[r²SCAN+U] MnZnP2O7 (space group P-1): per-atom electron population of the occupied Zn(3d) states = 10, VBM-referenced center of mass of the occupied Zn 3d partial DOS = -5.25 eV, per-atom electron population of the occupied Mn(3d) states = 5.1, VBM-referenced center of mass of the occupied Mn 3d partial DOS = -2.29 eV, per-atom electron population of the occupied P(3p) states = 1.1, VBM-referenced center of mass of the occupied P 3p partial DOS = -6.59 eV
[r²SCAN] YRh2In (space group P4/mmm): per-atom electron population of the occupied Y(4d) states = 2.0, occupied Y 4d band center relative to the Fermi level = -2.53 eV, per-atom electron population of the occupied Rh(4d) states = 8.4, occupied Rh 4d band center relative to the Fermi level = -2.35 eV, per-atom electron population of the occupied In(5s) states = 1.0, occupied In 5s band center relative to the Fermi level = -6.54 eV
[r²SCAN] Sr2TiGeO6 (space group Fm-3m): per-atom electron population of the occupied Ti(3d) states = 2.0, VBM-referenced center of mass of the occupied Ti 3d partial DOS = -3.43 eV, per-atom electron population of the occupied Ge(4s) states = 0.6, VBM-referenced center of mass of the occupied Ge 4s partial DOS = -7.74 eV, per-atom electron population of the occupied Ge(4p) states = 0.9, VBM-referenced center of mass of the occupied Ge 4p partial DOS = -4.86 eV
[r²SCAN+U] PuFeLiO6 (space group P42nm): per-atom electron population of the occupied O(2p) states = 4.6, VBM-referenced center of mass of the occupied O 2p partial DOS = -2.57 eV
[r²SCAN] V6SiSb (space group Pm-3): per-atom electron population of the occupied V(3d) states = 4.1, occupied V 3d band center relative to the Fermi level = -1.41 eV, per-atom electron population of the occupied Si(3p) states = 3.2, occupied Si 3p band center relative to the Fermi level = -3.33 eV, per-atom electron population of the occupied Sb(5s) states = 1.4, occupied Sb 5s band center relative to the Fermi level = -10.98 eV
[r²SCAN] Ti10GeBi6 (space group P-31m): per-atom electron population of the occupied Bi(6s) states = 1.6, occupied Bi 6s band center relative to the Fermi level = -12.14 eV, per-atom electron population of the occupied Bi(6p) states = 3.7, occupied Bi 6p band center relative to the Fermi level = -3.97 eV
[r²SCAN+U] TiCr4La4BaO15 (space group Cmmm): per-atom electron population of the occupied Cr(3d) states = 4.1, VBM-referenced center of mass of the occupied Cr 3d partial DOS = -2.49 eV, per-atom electron population of the occupied Ti(3d) states = 1.9, VBM-referenced center of mass of the occupied Ti 3d partial DOS = -4.49 eV, per-atom electron population of the occupied O(2p) states = 5.0, VBM-referenced center of mass of the occupied O 2p partial DOS = -3.42 eV
[r²SCAN+rVV10] PaCs2SI5 (space group I4mm): per-atom electron population of the occupied Cs(5p) states = 6.0, VBM-referenced center of mass of the occupied Cs 5p partial DOS = -7.54 eV, per-atom electron population of the occupied Pa(6d) states = 2.9, per-atom electron population of the occupied Pa(5f) states = 1.7, VBM-referenced center of mass of the occupied Pa 5f partial DOS = -0.84 eV, per-atom electron population of the occupied S(3p) states = 4.4
[r²SCAN] AgSn (space group P21/m): per-atom electron population of the occupied Ag(4d) states = 9.8, occupied Ag 4d band center relative to the Fermi level = -5.15 eV, per-atom electron population of the occupied Sn(5s) states = 1.7, occupied Sn 5s band center relative to the Fermi level = -6.95 eV, per-atom electron population of the occupied Sn(5p) states = 2.7, occupied Sn 5p band center relative to the Fermi level = -3.17 eV
[r²SCAN+U] MoPu2Ba3O9 (space group Pc): per-atom electron population of the occupied Mo(4d) states = 3.7, VBM-referenced center of mass of the occupied Mo 4d partial DOS = -3.69 eV, per-atom electron population of the occupied O(2p) states = 4.9, VBM-referenced center of mass of the occupied O 2p partial DOS = -3.30 eV
[r²SCAN] Rh5Y4Sr (space group P4/mmm): per-atom electron population of the occupied Y(4d) states = 2.0, occupied Y 4d band center relative to the Fermi level = -2.42 eV, per-atom electron population of the occupied Rh(4d) states = 8.5, occupied Rh 4d band center relative to the Fermi level = -2.20 eV
[r²SCAN] ZnAg2Li2F6 (space group C2/m): per-atom electron population of the occupied Ag(4d) states = 9.9, VBM-referenced center of mass of the occupied Ag 4d partial DOS = -1.05 eV, per-atom electron population of the occupied Zn(3d) states = 10, VBM-referenced center of mass of the occupied Zn 3d partial DOS = -3.83 eV, per-atom electron population of the occupied F(2p) states = 5.8, VBM-referenced center of mass of the occupied F 2p partial DOS = -3.45 eV
[r²SCAN] Pt4ZrSc5 (space group P4/mmm): per-atom electron population of the occupied Sc(3d) states = 1.8, occupied Sc 3d band center relative to the Fermi level = -2.61 eV, per-atom electron population of the occupied Zr(4d) states = 3.3, occupied Zr 4d band center relative to the Fermi level = -0.96 eV, per-atom electron population of the occupied Pt(5d) states = 9.0, occupied Pt 5d band center relative to the Fermi level = -3.82 eV
[r²SCAN] Ir2Nb5Ta (space group P-4m2): per-atom electron population of the occupied Ta(5d) states = 3.9, occupied Ta 5d band center relative to the Fermi level = -2.52 eV, per-atom electron population of the occupied Nb(4d) states = 4.2, occupied Nb 4d band center relative to the Fermi level = -2.49 eV, per-atom electron population of the occupied Ir(5d) states = 7.8, occupied Ir 5d band center relative to the Fermi level = -3.62 eV
[r²SCAN+rVV10] IrI2Br (space group C2/m): per-atom electron population of the occupied Ir(5d) states = 7.8, VBM-referenced center of mass of the occupied Ir 5d partial DOS = -2.52 eV, per-atom electron population of the occupied I(5p) states = 5.0, VBM-referenced center of mass of the occupied I 5p partial DOS = -2.94 eV, per-atom electron population of the occupied Br(4p) states = 5.2, VBM-referenced center of mass of the occupied Br 4p partial DOS = -3.49 eV
[r²SCAN] BiRh2Zr2As (space group Pm): per-atom electron population of the occupied Zr(4d) states = 2.9, VBM-referenced center of mass of the occupied Zr 4d partial DOS = -2.25 eV, per-atom electron population of the occupied Rh(4d) states = 8.4, VBM-referenced center of mass of the occupied Rh 4d partial DOS = -2.76 eV, per-atom electron population of the occupied Bi(6s) states = 1.6, VBM-referenced center of mass of the occupied Bi 6s partial DOS = -11.53 eV
[r²SCAN] Ga9Co3Nd2 (space group Cmcm): per-atom electron population of the occupied Nd(5d) states = 2.5, occupied Nd 5d band center relative to the Fermi level = -2.69 eV, per-atom electron population of the occupied Co(3d) states = 8.0, occupied Co 3d band center relative to the Fermi level = -1.36 eV, per-atom electron population of the occupied Ga(4s) states = 1.0, occupied Ga 4s band center relative to the Fermi level = -6.46 eV
[r²SCAN] La2Ni4PdAs3 (space group P-4m2): per-atom electron population of the occupied La(5d) states = 2.3, occupied La 5d band center relative to the Fermi level = -2.90 eV, per-atom electron population of the occupied La(4f) states = 0.2, occupied La 4f band center relative to the Fermi level = -1.97 eV, per-atom electron population of the occupied Ni(3d) states = 8.9, occupied Ni 3d band center relative to the Fermi level = -1.79 eV
[r²SCAN] Pt2RhNi2W (space group Pmc21): per-atom electron population of the occupied W(5d) states = 4.8, occupied W 5d band center relative to the Fermi level = -3.83 eV, per-atom electron population of the occupied Ni(3d) states = 8.8, occupied Ni 3d band center relative to the Fermi level = -1.99 eV, per-atom electron population of the occupied Rh(4d) states = 8.2, occupied Rh 4d band center relative to the Fermi level = -3.46 eV
[r²SCAN] Y6O (space group Pnma): per-atom electron population of the occupied Y(4d) states = 2.0, occupied Y 4d band center relative to the Fermi level = -1.03 eV, per-atom electron population of the occupied O(2p) states = 4.9, occupied O 2p band center relative to the Fermi level = -5.91 eV
[r²SCAN+U] Fe3NiBa4O12 (space group R-3m): per-atom electron population of the occupied O(2p) states = 5.1, occupied O 2p band center relative to the Fermi level = -2.84 eV
[r²SCAN] AlIrRhY2 (space group Imm2): per-atom electron population of the occupied Y(4d) states = 2.0, occupied Y 4d band center relative to the Fermi level = -2.62 eV, per-atom electron population of the occupied Rh(4d) states = 8.5, occupied Rh 4d band center relative to the Fermi level = -2.63 eV, per-atom electron population of the occupied Ir(5d) states = 8.1, occupied Ir 5d band center relative to the Fermi level = -2.82 eV
[r²SCAN] TaVWMo3 (space group P21/m): per-atom electron population of the occupied Ta(5d) states = 4.0, occupied Ta 5d band center relative to the Fermi level = -2.18 eV, per-atom electron population of the occupied V(3d) states = 3.8, occupied V 3d band center relative to the Fermi level = -1.59 eV, per-atom electron population of the occupied W(5d) states = 4.9, occupied W 5d band center relative to the Fermi level = -2.73 eV
[r²SCAN] SnAu6AgBa2 (space group C2/m): per-atom electron population of the occupied Sn(5s) states = 1.7, occupied Sn 5s band center relative to the Fermi level = -7.42 eV, per-atom electron population of the occupied Sn(5p) states = 3.2, occupied Sn 5p band center relative to the Fermi level = -3.06 eV
[r²SCAN] ZrSc3Ge2C2 (space group P3m1): per-atom electron population of the occupied Sc(3d) states = 1.7, per-atom electron population of the occupied Zr(4d) states = 2.9, per-atom electron population of the occupied Ge(4s) states = 1.6, occupied Ge 4s band center relative to the Fermi level = -8.09 eV, per-atom electron population of the occupied Ge(4p) states = 2.9, occupied Ge 4p band center relative to the Fermi level = -2.14 eV
[r²SCAN] Zr2RuPtBi2 (space group I-42d): per-atom electron population of the occupied Zr(4d) states = 3.0, VBM-referenced center of mass of the occupied Zr 4d partial DOS = -1.98 eV, per-atom electron population of the occupied Ru(4d) states = 7.6, VBM-referenced center of mass of the occupied Ru 4d partial DOS = -1.78 eV, per-atom electron population of the occupied Pt(5d) states = 8.9, VBM-referenced center of mass of the occupied Pt 5d partial DOS = -3.86 eV
[r²SCAN+rVV10] Np3Rb4S10 (space group I4/mmm): per-atom electron population of the occupied Rb(4p) states = 6.0, occupied Rb 4p band center relative to the Fermi level = -10.28 eV, per-atom electron population of the occupied Np(6d) states = 2.7, per-atom electron population of the occupied Np(5f) states = 4.0, occupied Np 5f band center relative to the Fermi level = -1.38 eV, per-atom electron population of the occupied S(3p) states = 4.5
[r²SCAN] Ga4PtRu2 (space group I4/mmm): per-atom electron population of the occupied Ga(4p) states = 2.0, occupied Ga 4p band center relative to the Fermi level = -4.58 eV
[r²SCAN+rVV10] In2GaI5 (space group Cm): per-atom electron population of the occupied I(5p) states = 5.2, VBM-referenced center of mass of the occupied I 5p partial DOS = -2.14 eV
[r²SCAN] YMgAgIn (space group F-43m): per-atom electron population of the occupied Y(4d) states = 2.5, occupied Y 4d band center relative to the Fermi level = -2.23 eV, per-atom electron population of the occupied Ag(4d) states = 9.8, occupied Ag 4d band center relative to the Fermi level = -5.22 eV, per-atom electron population of the occupied In(5s) states = 1.3, occupied In 5s band center relative to the Fermi level = -6.04 eV
[r²SCAN+rVV10] Bi4Au4Ba3 (space group Immm): per-atom electron population of the occupied Ba(5p) states = 6.0, occupied Ba 5p band center relative to the Fermi level = -14.27 eV, per-atom electron population of the occupied Au(5d) states = 9.8, occupied Au 5d band center relative to the Fermi level = -4.79 eV, per-atom electron population of the occupied Bi(6s) states = 1.8, occupied Bi 6s band center relative to the Fermi level = -11.39 eV
[r²SCAN+U] WMnSrBaO6 (space group F-43m): per-atom electron population of the occupied Ba(5p) states = 5.9, VBM-referenced center of mass of the occupied Ba 5p partial DOS = -11.70 eV, per-atom electron population of the occupied Mn(3d) states = 5.2, VBM-referenced center of mass of the occupied Mn 3d partial DOS = -2.15 eV, per-atom electron population of the occupied W(5d) states = 3.0, VBM-referenced center of mass of the occupied W 5d partial DOS = -5.44 eV